First-principles data

r2SCAN+rVV10 gives C18H18CoN4O6 (P-1, #2) a splitting between the top valence band and the next same-spin band of 0.10 eV and an absolute energy difference between the majority- and minority-spin VBMs of 0.34 eV.
HSE06 + SOC gives hole transport in ThZr2F12 (C2/m, #12) (remark: The holes are so heavy that they may hop rather than move in bands, which the calculation assumes) a (PF/τ)_max (300 K) of 8.1 ×10¹⁰ W/(m K² s), a (PF/τ)_max (600 K) of 6.9 ×10¹⁰ W/(m K² s) and a (PF/τ)_max (900 K) of 6.1 ×10¹⁰ W/(m K² s).
SevenNet-0 (machine-learned potential) gives Ga4NAs3 (Amm2, #38) a mean atomic volume of 21.0 A^3/atom.
DFT (r2SCAN) predicts that BiSiTe3 (P-31m) has a 1D RMS atomic displacement (Si, 0 K) of 5.2 pm, a 1D RMS atomic displacement (Si, 300 K) of 11.9 pm, a 1D RMS atomic displacement (Te, 0 K) of 4.3 pm, a 1D RMS atomic displacement (Te, 300 K) of 12.7 pm, a 1D RMS atomic displacement (Bi, 0 K) of 3.9 pm and a 1D RMS atomic displacement (Bi, 300 K) of 13.4 pm.